Computed values

Heusler AlRu2Ti in Fm-3m; RPBE; unit cell volume (16 atoms) 230.2 Å³; volume per atom 14.39 Å³